Simulation summary

| Crystal | Symmetry | Case | Method | Remark | Result |
|---|---|---|---|---|---|
| FeRu5 | Amm2, No. 38 | - | r2SCAN | - | C44 168 GPa; C55 137 GPa; C66 161 GPa |
| GdPt2AlSi | P4/nmm, No. 129 | - | r2SCAN | - | calculated band gap 0.0 eV |
| MgZnO2 | I-42d | +1.5% biaxial strain in the (001) plane | PBEsol | - | low-frequency dielectric constant 7 |
| HfAsS | Immm, No. 71 | - | r2SCAN | - | absolute value of eQV_zz/h at the arsenic nucleus 150 MHz; highest-frequency As NQR line 77.6 MHz; principal component of the electric field gradient at the sulfur site -1.98 ×10²¹ V/m²; electric field gradient asymmetry η at the sulfur nucleus 0.12; absolute value of eQV_zz/h at the sulfur nucleus 3.33 MHz; highest-frequency S NQR line 1.67 MHz |
| Sc2Mg2Ag2AuIn | P-4m2, No. 115 | - | r2SCAN | - | volume-normalized absorption cross section of a small nanosphere in water (400–700 nm) 22 μm²/μm³; volume-normalized absorption cross section of a small nanosphere in water (700–1350 nm) 6.0 μm²/μm³ |
| Sc2Sn5 | Pmmn, No. 59 | - | r2SCAN | - | plasma frequency ωp 4.35 eV; vF,rms 6.66 ×10⁵ m/s; electrical resistivity times electron MFP 18.6 ×10⁻¹⁶ Ω m²; smallest principal plasma frequency 2.73 eV; maximum plasma energy ħω_p 5.13 eV; figure of merit ρλ along the optimal transport axis 13.6 ×10⁻¹⁶ Ω m² |
| MgGeTeO6 | P-31c, No. 163 | - | r2SCAN | - | position of the strongest infrared absorption band 543 cm⁻¹; intensity of the strongest IR band 2112 km/mol; ΣI_IR 5749 km/mol; highest polar LO phonon frequency 766 cm⁻¹ |
| LaMnSe3 | Pnma, No. 62 | - | r2SCAN | - | net magnetization 0.8 μ_B/atom |
| Mo2Sb2O11 | R-3m, No. 166 | mobile holes (h⁺) | HSE06 with spin–orbit coupling | - | maximum PF/τ at 300 K 22 ×10¹⁰ W/(m K² s); maximum PF/τ at 600 K 33 ×10¹⁰ W/(m K² s); maximum PF/τ at 900 K 36 ×10¹⁰ W/(m K² s) |
| LiTlF4 | I4_1/a, No. 88 | - | r2SCAN | - | avg. Bader charge (Li) 0.92 e; avg. Bader charge (Tl) 2.00 e; avg. Bader charge (F) -0.73 e |
| Ba2Pd6GaSn | C2/m | - | r2SCAN | - | volume-normalized absorption cross section of a small nanosphere in water (400–700 nm) 19 μm²/μm³; volume-normalized absorption cross section of a small nanosphere in water (700–1350 nm) 6.7 μm²/μm³ |
| PdPt9In2 | P4/mmm | - | r2SCAN | - | product of resistivity and electron mean free path along the least favourable axis 14.6 ×10⁻¹⁶ Ω m² |
| tetragonal potassium tetrachloropalladate(II) (001) on top of cubic magnesium ditelluride (100) | - | - | r2SCAN+rVV10 with HSE06 band edges | - | valence band offset ΔEv (positive if lower in the substrate) -0.67 eV; conduction band offset ΔEc (positive if lower in the substrate) 0.63 eV |
| Sr2Ca2Sb2Te | I4/mmm, No. 139 | - | PET-OMAD-S (machine-learned potential) | without LO-TO splitting | top zone-centre optical mode 347 cm⁻¹ |
| C8H12F6N3P | P-1 | - | r2SCAN+rVV10 | - | electron effective mass m* 7.70 mₑ |
| Pt2NiRu5 | I4/mmm | - | PET-OMat-S (machine-learned potential) | without LO-TO splitting | top zone-centre optical mode 208 cm⁻¹ |